Simulation summary

Crystal; Symmetry; measured; Theory; Remark; Result
monoclinic Cu2UO10P2; C2/m; -; r2SCAN; -; "largest local moment 0.71 Bohr magnetons; spontaneous magnetization 0.00 T; lowest energy among non-FM spin configurations, referenced to FM -14 meV per magnetic atom"
tetragonal SnNi4Mn2Mg; P4/mmm; -; r2SCAN; -; "largest local moment 3.85 Bohr magnetons; spontaneous magnetization 1.08 T; absolute value of the spin polarization at E_F 45 %; lowest energy among non-FM spin configurations, referenced to FM 42 meV per magnetic atom"
UOS; P4/nmm; ordered moment = 1.9 μB (for U, neutron diffraction); r2SCAN; -; "largest local moment 1.69 Bohr magnetons; spontaneous magnetization 0.00 T; lowest energy among non-FM spin configurations, referenced to FM -81.6 meV per magnetic atom"
Ba2FeInO5; Imma; -; r²SCAN+U; -; "largest local moment 3.65 Bohr magnetons; spontaneous magnetization 0.00 T; lowest energy among non-FM spin configurations, referenced to FM -191 meV per magnetic atom"
L21 SnMnNi2; -; saturation magnetisation = 0.754 T (full Heusler, approximate value); r2SCAN; -; "largest local moment 3.84 Bohr magnetons; spontaneous magnetization 0.95 T; absolute value of the spin polarization at E_F 22 %; lowest energy among non-FM spin configurations, referenced to FM 83 meV per magnetic atom"
tetragonal OsCr2O6; P4_2/mnm; -; r2SCAN; -; "largest local moment 2.19 Bohr magnetons; spontaneous magnetization 0.00 T; absolute value of the spin polarization at E_F 0.0 %; lowest energy among non-FM spin configurations, referenced to FM -82 meV per magnetic atom"
rhombohedral CrLiF6; R-3; -; r²SCAN+U; the magnetic order is undecided; "largest local moment 0.87 Bohr magnetons; spontaneous magnetization 0.13 T; lowest energy among non-FM spin configurations, referenced to FM 1 meV per magnetic atom"
trigonal Mn2BaN2; P-3m1; -; r2SCAN; -; "largest local moment 3.36 Bohr magnetons; spontaneous magnetization 0.00 T; absolute value of the spin polarization at E_F 0.0 %; lowest energy among non-FM spin configurations, referenced to FM -501 meV per magnetic atom"